First-principles data

crystal, symmetry, case, functional, result
GaAlO2, "R-3m, rhombohedral", -, HSE06+SOC, intrinsic S at 300 K 189 μV K⁻¹; intrinsic S at 600 K 98 μV K⁻¹; intrinsic S at 900 K 57 μV K⁻¹
Bi2TeS2, "R3m, rhombohedral", F-on-Te substitution (FTe), hybrid DFT (HSE06), (+1/0) thermodynamic transition level above the valence band edge 1.16 eV; (+1/0) thermodynamic transition level below the conduction band edge 0.00 eV
In6P4AsSb, P3m1, "neutral Sb-on-In antisite (site 5 of 6), 36-atom cell", DFT (r2SCAN), calculated energy gap between occupied and unoccupied states 0.000 eV
NaGdTiO4, "P4/nmm, tetragonal", -, DFT (r2SCAN), magnitude of C_Q(Gd) 668 MHz; highest Gd NQR frequency 334 MHz; EFG V_zz (Ti) 2.25 ×10²¹ V/m²; electric field gradient asymmetry η at the titanium nucleus 0.00; magnitude of C_Q(Ti) 13.4 MHz; highest Ti NQR frequency 2.88 MHz
KPbAlCl6, "P312, trigonal", -, r²SCAN+rVV10, E_form -1.79 eV per atom
AcCoRuO6, "P312, trigonal", -, r²SCAN+U, calculated VBM–CBM gap 0.00 eV
PdSeO4, C2/c, -, DFT (r2SCAN), C11 66.7 GPa; C12 20.6 GPa; C13 23.2 GPa; C22 18.2 GPa; C23 17.5 GPa; C33 59.6 GPa
LuCoIn2, "Cmcm, orthorhombic", -, DFT (r2SCAN), largest site-resolved magnetic moment 1.36 Bohr magnetons; μ_0M_s 0.00 T; magnitude of the spin polarisation P at the Fermi energy 0.00 %; energy gain of the FM state over the most stable alternative spin configuration -17 meV per magnetic atom